Q: What does r2SCAN give for orthorhombic Ga3 Mg2 Ni4 (#64)?
A: The energy above hull is 63 meV/atom, the cohesive energy is 3.70 eV/atom, the states at Fermi level is 0.45 per eV per atom, the unenhanced Sommerfeld coefficient is 9.63 mJ/(mol K²) and the density is 6.56 g/cm³.

Q: What does r2SCAN give for tetragonal Fe1 Pd5 Zn4 (#123)?
A: The energy above hull is 14 meV/atom, the cohesive energy is 3.59 eV/atom, the states at Fermi level is 0.31 per eV per atom, the unenhanced Sommerfeld coefficient is 7.3 mJ/(mol K²) and the density is 10.12 g/cm³.

Task: estimate the r2SCAN result for cubic Al1 Mg1 Pt2 (#225).
Answer: energy above hull 54 meV/atom, cohesive energy 5.14 eV/atom, states at Fermi level 0.37 per eV per atom, unenhanced Sommerfeld coefficient 3.48 mJ/(mol K²), density 12.37 g/cm³ and formation energy with spin-orbit coupling -0.934 eV/atom

Task: estimate the r2SCAN result for tetragonal Al2 Pr1 Zn2 (#139).
Answer: isochoric heat capacity (50 K) 32.5 J/(mol K), isochoric heat capacity (100 K) 75.0 J/(mol K), isochoric heat capacity (200 K) 107.5 J/(mol K), isochoric heat capacity (298 K) 116.0 J/(mol K), isochoric heat capacity (600 K) 122.5 J/(mol K) and isochoric heat capacity (1000 K) 124.0 J/(mol K)

Task: estimate the r2SCAN result for tetragonal Ca2 La1 Pd1 Sr1 (#123).
Answer: energy above hull 40 meV/atom, cohesive energy 3.11 eV/atom, states at Fermi level 0.57 per eV per atom, unenhanced Sommerfeld coefficient 6.65 mJ/(mol K²) and density 3.53 g/cm³

Task: estimate the LDA result for hexagonal Al1 B2 (#191).
Answer: entropy at 298.15 K 34.92 J/(mol K)
Experimentally, it has a standard entropy of 34.73 J/(mol K) (298.15 K).

Task: estimate the PBEsol+DMFT result for cubic Co1 Ge1 Ir1 Sc1 (#216) (at p = 15 GPa).
Answer: electronic heat capacity coefficient γ 25.712 mJ/(mol K²)

Q: What does PBEsol+DMFT give for TaPdIn (Cmcm)?
A: The electronic heat capacity coefficient γ is 2.763 mJ/(mol K²).

Q: What does PBEsol+DMFT give for triclinic Co2 Cu4 Ni1 (#1)?
A: The electronic heat capacity coefficient γ is 136.29 mJ/(mol K²).

Task: estimate the r2SCAN result for monoclinic Ba1 Cu2 F7 (#15).
Answer: vibrational entropy (50 K) 21 J/(mol K), vibrational entropy (100 K) 74 J/(mol K), vibrational entropy (200 K) 178 J/(mol K), vibrational entropy (298 K) 259 J/(mol K), vibrational entropy (600 K) 421 J/(mol K) and vibrational entropy (1000 K) 545 J/(mol K)

Q: What does r2SCAN give for HfNb3Ga2C2 (P3m1)?
A: The energy above hull is 11 meV/atom, the cohesive energy is 6.49 eV/atom, the states at Fermi level is 0.35 per eV per atom, the unenhanced Sommerfeld coefficient is 6.72 mJ/(mol K²), the density is 8.69 g/cm³ and the formation energy with spin-orbit coupling is -0.672 eV/atom.

Task: estimate the r2SCAN result for tetragonal Ga1 In3 Sr1 (#107).
Answer: energy above hull 8 meV/atom, cohesive energy 2.78 eV/atom, states at Fermi level 0.19 per eV per atom, unenhanced Sommerfeld coefficient 2.25 mJ/(mol K²) and density 6.19 g/cm³

Task: estimate the PBEsol+DMFT result for cubic N4 Ti1 V3 (#221).
Answer: electronic heat capacity coefficient γ 24.640 mJ/(mol K²)

Q: What does PET-OMAD-S (machine-learned potential) give for B5N4Sb (I-4)?
A: The entropy at 298.15 K is 78.17 J/(mol K).

Q: What does r²SCAN+DMFT at 600 K with a fixed double counting, paramagnetic give for trigonal C1 Mo2 (#162)?
A: The paramagnet's gap by DMFT is 0.0 eV, the mass enhancement by DMFT is 1.11, the electronic heat capacity coefficient γ by DMFT, per formula unit is 5.2 mJ/(mol K²), the instantaneous local moment by DMFT is 1.742 μB and the lasting local moment by DMFT is 0.07 μB.
Experiment gives C1 Mo2 (alpha-C1 Mo2, orthorhombic, Pbcn) a Sommerfeld coefficient of 6.81 mJ/(mol K²) (polycrystal, nominal composition Mo0.65C0.35, calorimetry). Experiment gives MoC0.5 (alloy, β, hexagonal, P63/mmc) a band gap of 0 eV (a metal, no gap).

Task: estimate the PBEsol+DMFT result for tetragonal Co4 Sc5 Sn1 (#123).
Answer: electronic heat capacity coefficient γ 16.94 mJ/(mol K²)

Q: What does r²SCAN+rVV10 give for amorphous Si41C25B23H11 at 2.275 g/cm³ (remark: a learned potential made the glass)?
A: The vibrational entropy at 300 K is 1.41 k_B per atom and the zero-point energy is 110 meV/atom.

Q: What does r²SCAN+rVV10 give for monoclinic Cu2 Pu1 S3 (#11)?
A: The energy above hull is 110 meV/atom, the cohesive energy is 4.50 eV/atom, the states at Fermi level is 0.31 per eV per atom, the unenhanced Sommerfeld coefficient is 4.38 mJ/(mol K²), the density is 6.76 g/cm³ and the formation energy with spin-orbit coupling is -0.971 eV/atom.

Task: estimate the r2SCAN result for monoclinic Ti1 W1 (#11).
Answer: energy above hull 90 meV/atom, cohesive energy 6.29 eV/atom, states at Fermi level 1.30 per eV per atom, unenhanced Sommerfeld coefficient 6.12 mJ/(mol K²), density 11.93 g/cm³ and formation energy with spin-orbit coupling 0.046 eV/atom

Task: estimate the r2SCAN result for Hf4InGeC2 (P-6m2).
Answer: energy above hull 32 meV/atom, cohesive energy 6.72 eV/atom, states at Fermi level 0.34 per eV per atom, unenhanced Sommerfeld coefficient 6.48 mJ/(mol K²), density 11.49 g/cm³ and formation energy with spin-orbit coupling -0.852 eV/atom

Q: What does r²SCAN+rVV10 give for monoclinic Mn2 S6 Sn1 (#12)?
A: The isochoric heat capacity (50 K) is 34.2 J/(mol K), the isochoric heat capacity (100 K) is 99.9 J/(mol K), the isochoric heat capacity (200 K) is 174.6 J/(mol K), the isochoric heat capacity (298 K) is 199.8 J/(mol K), the isochoric heat capacity (600 K) is 217.8 J/(mol K) and the isochoric heat capacity (1000 K) is 222.3 J/(mol K).

Task: estimate the PBEsol+DMFT result for tetragonal Fe3 Ta2 Zr1 (#123) (+2.4% equibiaxial strain in (001)).
Answer: electronic heat capacity coefficient γ 37.710 mJ/(mol K²)

Task: estimate the PBEsol+DMFT result for hexagonal Co2 Ga2 S5 (#194).
Answer: electronic heat capacity coefficient γ 59.274 mJ/(mol K²)

Task: estimate the r2SCAN result for monoclinic Ca1 Y5 (#8).
Answer: energy above hull 40 meV/atom, cohesive energy 3.74 eV/atom, states at Fermi level 0.86 per eV per atom, unenhanced Sommerfeld coefficient 12.24 mJ/(mol K²) and density 3.89 g/cm³

Task: estimate the r2SCAN result for YRuIrSi2 (I-4m2).
Answer: energy above hull 0.0 meV/atom, cohesive energy 6.49 eV/atom, states at Fermi level 0.30 per eV per atom, unenhanced Sommerfeld coefficient 3.55 mJ/(mol K²), density 8.85 g/cm³ and formation energy with spin-orbit coupling -1.103 eV/atom

Task: estimate the PET-OMAD-S (machine-learned potential) result for cubic Fe (#225).
Answer: mean linear thermal expansion coefficient at 300 K 11.12 10⁻⁶/K, mean Grüneisen parameter at 300 K 2.622, heat capacity at constant pressure at 300 K 23.28 J/(mol K) and entropy at 298.15 K 25.01 J/(mol K)
As measured, Fe (Im-3m) has a linear thermal expansion coefficient of 12 10⁻⁶/K (at STP) and a heat capacity of 24.8 J/(mol K). As measured, Fe (bcc, Im-3m) has a Grüneisen parameter of 1.6 (298 K, from expansion, compressibility and heat capacity). As measured, Fe (α, Im-3m) has a standard entropy of 27.28 J/(mol K) (298.15 K).

Q: What does r²SCAN+rVV10 give for amorphous Zr53Ta40Lu7 oxide (remark: a learned potential made the glass)?
A: The vibrational entropy at 300 K is 2.39 k_B per atom and the zero-point energy is 69.2 meV/atom.

Task: estimate the r2SCAN result for monoclinic Al5 Ga1 Zn4 (#12).
Answer: energy above hull 129 meV/atom, cohesive energy 2.54 eV/atom, states at Fermi level 0.37 per eV per atom, unenhanced Sommerfeld coefficient 8.8 mJ/(mol K²) and density 4.85 g/cm³

Q: What does r2SCAN give for tetragonal Ag1 Ba1 F1 Se1 (#129)?
A: The static bulk modulus is 52 GPa, the bulk modulus at 0 K is 51 GPa, the bulk modulus at 300 K is 48 GPa, the heat capacity at constant pressure at 300 K is 99.2 J/(mol K) and the specific heat at 300 K is 0.290 J/(g K).

Task: estimate the r²SCAN+rVV10 result for amorphous silicon calcium oxynitride (Ca/(Si+Ca) = 0.37, N/(N+O) = 0.4) (remark: a learned potential made the glass).
Answer: vibrational entropy at 300 K 1.83 k_B per atom and zero-point energy 92.4 meV/atom

Q: What does r²SCAN, harmonic give for In4SnS4 (Pa-3)?
A: The ratio of the lowest phonon gap's upper edge to its lower (1 if there is no gap) by r2SCAN is 1.13, the zero-point energy by r2SCAN is 31.8 meV per atom and the vibrational entropy at 298 K by r2SCAN is 321.3 J/(mol K).

Task: estimate the PBEsol+DMFT result for orthorhombic Hf2 N4 Ti1 Zr1 (#65).
Answer: electronic heat capacity coefficient γ 7.224 mJ/(mol K²)